Within r²SCAN+rVV10, rock-salt CoO (Fm-3m) is found to have a magnetic moment of 0.00 μB per formula unit.
Within r²SCAN+rVV10, orthorhombic HgCdTe2 (Pbam) is found to have a magnetic moment of 0.00 μB per formula unit.
Within DFT-r2SCAN, monoclinic MnFeC (P2/m) is found to have a magnetic moment of 4.5 μB per formula unit.
Within MS2, cubic TaCo (Pm-3m) (remark: not the ground state) is found to have a magnetic moment of 1.81 μB per formula unit.
Within DFT-PBEsol, MoFe2GaN (P4/mmm) is found to have a magnetic moment of 3.71 μB per formula unit.
IrCo4Pt2 (R3m) was studied in DFT-r2SCAN (remark: another spin order may be lower), where its magnetic moment equals 8.73 μB per formula unit.
Within DFT (LDA), tetragonal VFeNiZn3 (I4/mmm) (remark: doubtful; another spin order may be lower) is found to have a magnetic moment of 2.57 μB per formula unit.
Within WC, MnFeAl2 (Fm-3m) is found to have a magnetic moment of 2.62 μB per formula unit.
cubic Mn2Co21B6 (Fm-3m) was studied in DFT-PBE, where its magnetic moment equals 27.46 μB per formula unit.
tetragonal Eu2ZnSe3 (I4/mmm) was studied in DFT-r2SCAN (remark: another spin order may be lower), where its magnetic moment equals 13.56 μB per formula unit.
monoclinic Li2GeSiO5 (Cm) was studied in r²SCAN+rVV10, where its magnetic moment equals 0.00 μB per formula unit.
Within r²SCAN+rVV10, monoclinic RbGeVTe3 (P21/m) is found to have a magnetic moment of 2.00 μB per formula unit.
Within PBEsol+U, cubic YCu2Er (Fm-3m) (remark: another spin order may be lower) is found to have a magnetic moment of 3.03 μB per formula unit.
trigonal TaNbSnC (P-3m1) was studied in DFT-r2SCAN, where its magnetic moment equals 0.00 μB per formula unit.
Within rev-vdW-DF2, tetragonal Pb2MnN2 (I4/mmm) (remark: another spin order may be lower) is found to have a magnetic moment of 3.00 μB per formula unit.
Within DFT-PBE, orthorhombic KAg2SbSe4 (I222) is found to have a magnetic moment of 0.00 μB per formula unit.